With r2SCAN meta-GGA, we obtain for KNa2CuO2 (potassium sodium copper oxide) [I4/mmm] a unit cell volume (12 atoms) of 194.3 Å³ and a volume per atom of 16.19 Å³. Calculations on WMo2Se2S4 [P3m1] with r2SCAN+D4 yield a conventional cell volume of 171.0 Å³ and a number of atoms in the cell of 9. With r2SCAN meta-GGA, we obtain for CaAlH (calcium aluminum hydride) [P4/nmm] a conventional cell volume of 117.5 Å³, a number of atoms in the cell of 6 and a volume per atom of 19.59 Å³. With DFT (PBEsol), we obtain for the Hf-Fe-Ni compound Hf2FeNi9 [P4/mmm] a unit-cell volume of 142.3 Å³ and a number of atoms in the cell of 12. With PET-OMAD-S (machine-learned potential), we obtain for Mg2Zn2SeTe3 [Fmm2] a volume of the unit cell of 924.4 Å³, a number of formula units Z of 4 and a volume per atom of 28.89 Å³. Calculations on AuBS2 [I-42d] with PET-OMAD-S (machine-learned potential) yield a cell volume (16 atoms) of 249.9 Å³ and a volume per atom of 15.62 Å³. With r2SCAN meta-GGA, we obtain for AlWCN [P3m1] a unit-cell volume (Z = 1) of 47.27 Å³. With r2SCAN meta-GGA, we obtain for Ga2TeS2 [I41md] a cell volume V of 521.2 Å³ and a number of atoms in the cell of 20. Calculations on Sr4SbAs [P4/mmm] with r2SCAN+rVV10 yield a conventional cell volume of 218.5 Å³ and a number of formula units Z of 1. Calculations on Sm2Co2Si2B [C2/m] with r2SCAN meta-GGA yield a conventional cell volume (14 atoms) of 227.8 Å³. With MACE-MPA-0 (machine-learned potential), we obtain for Nb3Hf2C2N3 [Imm2] a volume of the conventional unit cell (Z = 2) of 228.8 Å³ and a volume per atom of 11.44 Å³. With HISS, we obtain for the Fe-Mn-Pt-Au compound FeMnPtAu5 [Pmm2] a volume of the unit cell of 134.5 Å³ and a number of atoms in the cell of 8.